r²SCAN gives cubic AgPtO$_{3}$ in Fd$\bar{3}$m an Ag-site V$_{zz}$ of 11.1 ×10²¹ V/m², a η of the EFG at Ag of 0.00, an O-site V$_{zz}$ of 8.55 ×10²¹ V/m², a η of the EFG at O of 0.69, a magnitude of C$_{Q}$(O) of 5.29 MHz and an O NQR frequency ν$_{NQR}$ (highest line) of 1.47 MHz.
r²SCAN predicts that orthorhombic Eu$_{3}$BeO$_{5}$ in Pnma has a Be-site V$_{zz}$ of -0.23 ×10²¹ V/m², a η of the EFG at Be of 0.48, a magnitude of C$_{Q}$(Be) of 0.291 MHz and a Be NQR frequency ν$_{NQR}$ (highest line) of 0.151 MHz.
r²SCAN predicts that orthorhombic Ag$_{3}$Au$_{8}$In$_{2}$ in Cmmm has an In-site V$_{zz}$ of -13.4 ×10²¹ V/m², a η of the EFG at In of 0.25, a magnitude of C$_{Q}$(In) of 249 MHz and an In NQR frequency ν$_{NQR}$ (highest line) of 41.4 MHz.
r2SCAN+rVV10 gives orthorhombic Ag$_{2}$InSiTe$_{4}$ in Fmm2 an Ag-site V$_{zz}$ of 1.76 ×10²¹ V/m², a η of the EFG at Ag of 0.25, an In-site V$_{zz}$ of -4.47 ×10²¹ V/m², a η of the EFG at In of 0.65, a magnitude of C$_{Q}$(In) of 83.5 MHz and an In NQR frequency ν$_{NQR}$ (highest line) of 13.4 MHz.
r²SCAN predicts that CsPaGeO5 in C2/c has a Cs-site V$_{zz}$ of -10.9 ×10²¹ V/m², a η of the EFG at Cs of 0.94, a magnitude of C$_{Q}$(Cs) of 0.901 MHz, a Cs NQR frequency ν$_{NQR}$ (highest line) of 0.175 MHz, a Pa-site V$_{zz}$ of 65.3 ×10²¹ V/m² and a η of the EFG at Pa of 0.18.
r²SCAN predicts that Nb2GaC MAX phase in P63/mmc has a Nb-site V$_{zz}$ of 3.17 ×10²¹ V/m², a η of the EFG at Nb of 0.00, a magnitude of C$_{Q}$(Nb) of 24.5 MHz, a Nb NQR frequency ν$_{NQR}$ (highest line) of 4.09 MHz, a Ga-site V$_{zz}$ of -13.6 ×10²¹ V/m² and a η of the EFG at Ga of 0.00.
r2SCAN+rVV10 gives monoclinic Sr$_{2}$SiSe$_{4}$ in P2$_{1}$/m a Si-site V$_{zz}$ of 0.55 ×10²¹ V/m² and a η of the EFG at Si of 0.36.
r²SCAN predicts that hexagonal CaIrB in P$\bar{6}$m2 has a Ca-site V$_{zz}$ of -4.15 ×10²¹ V/m², a η of the EFG at Ca of 0.00, a magnitude of C$_{Q}$(Ca) of 4.09 MHz, a Ca NQR frequency ν$_{NQR}$ (highest line) of 0.877 MHz, a B-site V$_{zz}$ of 1.65 ×10²¹ V/m² and a η of the EFG at B of 0.00.
r²SCAN gives tetragonal Ta$_{2}$Co$_{2}$InSb in I$\bar{4}$2d a Sb-site V$_{zz}$ of 1.49 ×10²¹ V/m², a η of the EFG at Sb of 0.00, a magnitude of C$_{Q}$(Sb) of 19.5 MHz and a Sb NQR frequency ν$_{NQR}$ (highest line) of 5.86 MHz.
r²SCAN predicts that rhombohedral Ag$_{2}$Cr$_{3}$SbS$_{8}$ in R$\bar{3}$m has a Sb-site V$_{zz}$ of -0.64 ×10²¹ V/m², a η of the EFG at Sb of 0.00, a magnitude of C$_{Q}$(Sb) of 8.38 MHz and a Sb NQR frequency ν$_{NQR}$ (highest line) of 2.51 MHz.
r²SCAN predicts that tetragonal HfTiPd in P4/mmm has a Hf-site V$_{zz}$ of 4.08 ×10²¹ V/m², a η of the EFG at Hf of 0.00, a magnitude of C$_{Q}$(Hf) of 332 MHz, a Hf NQR frequency ν$_{NQR}$ (highest line) of 71.2 MHz, a Ti-site V$_{zz}$ of 1.39 ×10²¹ V/m² and a η of the EFG at Ti of 0.00.
r²SCAN gives triclinic RbLiHg$_{2}$F$_{8}$ in P$\bar{1}$ a Rb-site V$_{zz}$ of -8.01 ×10²¹ V/m², a η of the EFG at Rb of 0.20, a magnitude of C$_{Q}$(Rb) of 25.9 MHz, a Rb NQR frequency ν$_{NQR}$ (highest line) of 13.0 MHz and a Li-site V$_{zz}$ of -0.146 ×10²¹ V/m².
r²SCAN predicts that Mg3Pd in P63cm has a Pd-site V$_{zz}$ of -1.73 ×10²¹ V/m², a η of the EFG at Pd of 0.60, a magnitude of C$_{Q}$(Pd) of 27.5 MHz and a Pd NQR frequency ν$_{NQR}$ (highest line) of 7.78 MHz.
r2SCAN+rVV10 gives double perovskite Cs$_{2}$NaScCl$_{6}$ in Fm$\bar{3}$m a Cs-site V$_{zz}$ of 0.00 ×10²¹ V/m², a Na-site V$_{zz}$ of 0.00 ×10²¹ V/m², a Sc-site V$_{zz}$ of 0.00 ×10²¹ V/m², a Cl-site V$_{zz}$ of 5.43 ×10²¹ V/m², a η of the EFG at Cl of 0.00 and a magnitude of C$_{Q}$(Cl) of 10.7 MHz.
r²SCAN predicts that monoclinic Cu$_{8}$Ga$_{2}$Si in C2/m has a Ga-site V$_{zz}$ of -1.77 ×10²¹ V/m², a η of the EFG at Ga of 0.43, a magnitude of C$_{Q}$(Ga) of 7.32 MHz and a Ga NQR frequency ν$_{NQR}$ (highest line) of 3.77 MHz.
r2SCAN+rVV10 gives hexagonal Sc$_{3}$AsTe$_{3}$ in P6$_{3}$/m a Sc-site V$_{zz}$ of 1.39 ×10²¹ V/m², a η of the EFG at Sc of 0.97, a magnitude of C$_{Q}$(Sc) of 7.37 MHz, a Sc NQR frequency ν$_{NQR}$ (highest line) of 1.42 MHz, an As-site V$_{zz}$ of 4.49 ×10²¹ V/m² and a η of the EFG at As of 0.00.